Computed values

Task: estimate the r²SCAN result for CuGd3O6 [P-1].
Answer: stiffness coefficient c45 8.2 GPa, stiffness coefficient c46 -3.2 GPa and stiffness coefficient c56 -7.7 GPa

Task: estimate the r²SCAN result for CoMnYSi2 [I-4m2].
Answer: stiffness coefficient c11 217 GPa, stiffness coefficient c12 69.9 GPa, stiffness coefficient c13 86.9 GPa, stiffness coefficient c33 231 GPa, stiffness coefficient c44 94.9 GPa and stiffness coefficient c66 61.3 GPa

Task: estimate the r²SCAN result for lithium bismuthate (LiBiO3) [Pccn].
Answer: stiffness coefficient c11 138 GPa, stiffness coefficient c12 69.6 GPa, stiffness coefficient c13 43.9 GPa, stiffness coefficient c22 197 GPa, stiffness coefficient c23 67.8 GPa and stiffness coefficient c33 216 GPa

Q: What does r2SCAN+rVV10 give for ScCa3Te4 [Cmmm]?
A: The stiffness coefficient c44 is 22.0 GPa, the stiffness coefficient c55 is 50.4 GPa and the stiffness coefficient c66 is 22.3 GPa.

Task: estimate the r²SCAN result for VTi5C3 [C2/m].
Answer: stiffness coefficient c46 10.3 GPa

Task: estimate the r²SCAN result for Er3LaS6 [P21/m].
Answer: stiffness coefficient c11 130 GPa, stiffness coefficient c12 39.9 GPa, stiffness coefficient c13 56.4 GPa, stiffness coefficient c22 137 GPa, stiffness coefficient c23 54.6 GPa and stiffness coefficient c33 141 GPa

Q: What does r2SCAN+rVV10 give for Ba2GeAs2 [P21/c]?
A: The stiffness coefficient c46 is -5.3 GPa.

Task: estimate the r2SCAN+rVV10 result for BaLaCuSe3 [Cmcm].
Answer: stiffness coefficient c44 4.3 GPa, stiffness coefficient c55 28.7 GPa and stiffness coefficient c66 37.7 GPa

Q: What does r²SCAN give for Sc6SbAs2P3 [C2/m]?
A: The stiffness coefficient c11 is 196 GPa, the stiffness coefficient c12 is 39.8 GPa, the stiffness coefficient c13 is 40.8 GPa, the stiffness coefficient c22 is 164 GPa, the stiffness coefficient c23 is 72.4 GPa and the stiffness coefficient c33 is 165 GPa.

Task: estimate the r²SCAN result for Pd3AuAl4 [R3].
Answer: stiffness coefficient c11 253 GPa, stiffness coefficient c12 115 GPa, stiffness coefficient c13 115 GPa, stiffness coefficient c33 259 GPa, stiffness coefficient c44 74.1 GPa and stiffness coefficient c14 7.2 GPa

Q: What does r²SCAN give for La8CoSn2 [C2/m]?
A: The stiffness coefficient c11 is 74.9 GPa, the stiffness coefficient c12 is 33.7 GPa, the stiffness coefficient c13 is 27.6 GPa, the stiffness coefficient c22 is 75.0 GPa, the stiffness coefficient c23 is 25.1 GPa and the stiffness coefficient c33 is 69.6 GPa.

Task: estimate the r²SCAN result for Sc4FeZn [C2/c] (remark: elastically unstable).
Answer: stiffness coefficient c44 5.1 GPa, stiffness coefficient c55 31.4 GPa, stiffness coefficient c66 6.4 GPa, stiffness coefficient c15 7.7 GPa, stiffness coefficient c25 -0.9 GPa and stiffness coefficient c35 -11.6 GPa

Task: estimate the r²SCAN result for Ni3Sc4Si [Pmm2].
Answer: stiffness coefficient c44 46.6 GPa, stiffness coefficient c55 23.8 GPa and stiffness coefficient c66 54.0 GPa

Task: estimate the r2SCAN+rVV10 result for C30H32N6NiO4P2S4 [P-1].
Answer: stiffness coefficient c24 0.4 GPa, stiffness coefficient c25 -0.7 GPa, stiffness coefficient c26 0.2 GPa, stiffness coefficient c34 -8.9 GPa, stiffness coefficient c35 1.5 GPa and stiffness coefficient c36 -2.1 GPa

Task: estimate the r²SCAN result for HfCoBN [P4/nmm].
Answer: stiffness coefficient c11 415 GPa, stiffness coefficient c12 196 GPa, stiffness coefficient c13 190 GPa, stiffness coefficient c33 516 GPa, stiffness coefficient c44 161 GPa and stiffness coefficient c66 178 GPa

Q: What does r²SCAN give for Li2GeO3 [Cmc21]?
A: The stiffness coefficient c11 is 135 GPa, the stiffness coefficient c12 is 46.8 GPa, the stiffness coefficient c13 is 48.7 GPa, the stiffness coefficient c22 is 124 GPa, the stiffness coefficient c23 is 45.8 GPa and the stiffness coefficient c33 is 140 GPa.

Q: What does r²SCAN give for Sc6SiTe3Se2 [C2/m]?
A: The stiffness coefficient c44 is 57.1 GPa, the stiffness coefficient c55 is 56.3 GPa, the stiffness coefficient c66 is 46.6 GPa, the stiffness coefficient c15 is -14.9 GPa, the stiffness coefficient c25 is 15.4 GPa and the stiffness coefficient c35 is 0.8 GPa.

Task: estimate the r2SCAN+rVV10 result for C4H3Cl4O4Rb [P-1].
Answer: stiffness coefficient c45 0.5 GPa, stiffness coefficient c46 0.5 GPa and stiffness coefficient c56 0.0 GPa

Task: estimate the r²SCAN result for AuGe2 [C2/c].
Answer: stiffness coefficient c46 4.0 GPa

Q: What does r²SCAN give for Ti4Co8Ga3Ge [R-3m]?
A: The stiffness coefficient c11 is 337 GPa, the stiffness coefficient c12 is 117 GPa, the stiffness coefficient c13 is 92.6 GPa, the stiffness coefficient c33 is 361 GPa, the stiffness coefficient c44 is 85.8 GPa and the stiffness coefficient c14 is 33.8 GPa.

Task: estimate the r2SCAN+rVV10 result for AgIn5Se8 [P-42m].
Answer: stiffness coefficient c11 49.2 GPa, stiffness coefficient c12 34.6 GPa, stiffness coefficient c13 25.2 GPa, stiffness coefficient c33 41.2 GPa, stiffness coefficient c44 19.0 GPa and stiffness coefficient c66 29.2 GPa

Q: What does r²SCAN give for Re3Ba5O15F [P63cm]?
A: The stiffness coefficient c11 is 106 GPa, the stiffness coefficient c12 is 50.6 GPa, the stiffness coefficient c13 is 44.7 GPa, the stiffness coefficient c33 is 77.0 GPa and the stiffness coefficient c44 is 21.4 GPa.

Q: What does r2SCAN+U give for Cr2GaYSr2O7 [Ima2]?
A: The stiffness coefficient c11 is 164 GPa, the stiffness coefficient c12 is 58.3 GPa, the stiffness coefficient c13 is 55.0 GPa, the stiffness coefficient c22 is 222 GPa, the stiffness coefficient c23 is 79.0 GPa and the stiffness coefficient c33 is 247 GPa.

Q: What does r²SCAN give for Y2AsO [Pmmn]?
A: The stiffness coefficient c11 is 188 GPa, the stiffness coefficient c12 is 66.0 GPa, the stiffness coefficient c13 is 37.3 GPa, the stiffness coefficient c22 is 174 GPa, the stiffness coefficient c23 is 67.3 GPa and the stiffness coefficient c33 is 134 GPa.